Fe3O5 [C2/c] by r2SCAN+U -> unit-cell volume (32 atoms) 321.6 Å³
Pb3In4Na [P-6m2] by r2SCAN -> unit-cell volume (8 atoms) 225.5 Å³
CdI2-type magnesium iodide by optB88-vdW -> unit-cell volume 104.0 Å³, number of atoms in the cell 3
InNi2Ti3 [P4/mmm] by r2SCAN -> unit-cell volume 91.45 Å³, number of atoms in the cell 6, volume per atom 15.24 Å³
MoFeLaCaO6 [Pc] by r2SCAN+U -> unit-cell volume 243.6 Å³, number of atoms in the cell 20
gallium vanadate [Cmcm] by HSE06 -> unit-cell volume 277.9 Å³, number of formula units Z 4, volume per atom 11.58 Å³
Be12Mo [I4/mmm] by r2SCAN -> unit-cell volume (26 atoms) 218.1 Å³
ScAl2BN4 [P3m1] by PET-MAD-S 1.6 (machine-learned potential) -> unit-cell volume 82.91 Å³, number of formula units Z 1, volume per atom 10.36 Å³
GdNO5H2 [P21] by r2SCAN -> unit-cell volume (Z = 2) 180.9 Å³
Ni2Hf3Si3 [Cmcm] by r2SCAN -> unit-cell volume 481.9 Å³, number of formula units Z 4, volume per atom 15.06 Å³
InAl3P2As2 [Fmm2] by PET-OMAD-S+D3(BJ) (machine-learned potential) -> unit-cell volume 708.6 Å³, number of atoms in the cell 32, volume per atom 22.14 Å³
AuCaSb [P63mc] by r2SCAN -> unit-cell volume (Z = 2) 150.7 Å³